AlPd6La2 in #166 / r²SCAN / V_zz at the La nucleus -1.13 ×10²¹ V/m² / electric field gradient asymmetry η at the lanthanum nucleus 0.00 / modulus of the lanthanum nuclear quadrupole coupling e²Qq/h 5.63 MHz / highest zero-field quadrupole resonance frequency of the La nuclei 1.21 MHz / V_zz at the Pd nucleus -10.6 ×10²¹ V/m² / electric field gradient asymmetry η at the palladium nucleus 0.78
Sn4Zn3RhSr2 in #115 / r²SCAN / V_zz at the Sr nucleus -1.50 ×10²¹ V/m² / electric field gradient asymmetry η at the strontium nucleus 0.10 / modulus of the strontium nuclear quadrupole coupling e²Qq/h 11.1 MHz / highest zero-field quadrupole resonance frequency of the Sr nuclei 1.84 MHz / V_zz at the Rh nucleus -0.66 ×10²¹ V/m² / electric field gradient asymmetry η at the rhodium nucleus 0.00
AlZn2Ti3 in #123 / r²SCAN / V_zz at the Zn nucleus -5.02 ×10²¹ V/m² / electric field gradient asymmetry η at the zinc nucleus 0.09 / modulus of the zinc nuclear quadrupole coupling e²Qq/h 14.8 MHz / highest zero-field quadrupole resonance frequency of the Zn nuclei 4.44 MHz / V_zz at the Al nucleus -2.52 ×10²¹ V/m² / electric field gradient asymmetry η at the aluminum nucleus 0.05
Pd2BaSi2 in #63 / r²SCAN / V_zz at the Ba nucleus -13.2 ×10²¹ V/m² / electric field gradient asymmetry η at the barium nucleus 0.94 / modulus of the barium nuclear quadrupole coupling e²Qq/h 75.1 MHz / highest zero-field quadrupole resonance frequency of the Ba nuclei 42.7 MHz / V_zz at the Pd nucleus 8.69 ×10²¹ V/m² / electric field gradient asymmetry η at the palladium nucleus 0.53
MnTlSeF2 in #123 / r²SCAN / V_zz at the Tl nucleus 49.6 ×10²¹ V/m² / electric field gradient asymmetry η at the thallium nucleus 0.00 / V_zz at the Mn nucleus 3.36 ×10²¹ V/m² / electric field gradient asymmetry η at the manganese nucleus 0.00 / modulus of the manganese nuclear quadrupole coupling e²Qq/h 26.8 MHz / highest zero-field quadrupole resonance frequency of the Mn nuclei 8.05 MHz
MoTl2CsCl6 in #14 / r²SCAN+U+rVV10 / V_zz at the Cs nucleus -7.87 ×10²¹ V/m² / electric field gradient asymmetry η at the cesium nucleus 0.82 / modulus of the cesium nuclear quadrupole coupling e²Qq/h 0.653 MHz / highest zero-field quadrupole resonance frequency of the Cs nuclei 0.130 MHz / V_zz at the Tl nucleus 3.37 ×10²¹ V/m² / electric field gradient asymmetry η at the thallium nucleus 0.92
GaIn2BiS6 in #11 / r²SCAN+rVV10 / V_zz at the Bi nucleus -22.7 ×10²¹ V/m² / electric field gradient asymmetry η at the bismuth nucleus 0.75 / modulus of the bismuth nuclear quadrupole coupling e²Qq/h 232 MHz / highest zero-field quadrupole resonance frequency of the Bi nuclei 36.8 MHz / V_zz at the Ga nucleus 3.64 ×10²¹ V/m² / electric field gradient asymmetry η at the gallium nucleus 0.73
Sc2CeK2Se6 in #12 / r²SCAN+rVV10 / V_zz at the Sc nucleus 0.123 ×10²¹ V/m² / electric field gradient asymmetry η at the scandium nucleus 0.74 / modulus of the scandium nuclear quadrupole coupling e²Qq/h 0.655 MHz / highest zero-field quadrupole resonance frequency of the Sc nuclei 0.132 MHz
AlPt2Pd8 in #12 / r²SCAN / V_zz at the Al nucleus -0.29 ×10²¹ V/m² / electric field gradient asymmetry η at the aluminum nucleus 0.03 / modulus of the aluminum nuclear quadrupole coupling e²Qq/h 1.02 MHz / highest zero-field quadrupole resonance frequency of the Al nuclei 0.306 MHz
MnCa2N3 in #15 / r²SCAN / V_zz at the Mn nucleus 1.81 ×10²¹ V/m² / electric field gradient asymmetry η at the manganese nucleus 0.89 / modulus of the manganese nuclear quadrupole coupling e²Qq/h 14.5 MHz / highest zero-field quadrupole resonance frequency of the Mn nuclei 3.89 MHz
ZnPd5 in #12 / r²SCAN / V_zz at the Zn nucleus 2.13 ×10²¹ V/m² / electric field gradient asymmetry η at the zinc nucleus 0.68 / modulus of the zinc nuclear quadrupole coupling e²Qq/h 6.30 MHz / highest zero-field quadrupole resonance frequency of the Zn nuclei 1.76 MHz
AuAg2Mg3Sc2 in #115 / r²SCAN / V_zz at the Sc nucleus -1.11 ×10²¹ V/m² / electric field gradient asymmetry η at the scandium nucleus 0.50 / modulus of the scandium nuclear quadrupole coupling e²Qq/h 5.89 MHz / highest zero-field quadrupole resonance frequency of the Sc nuclei 1.23 MHz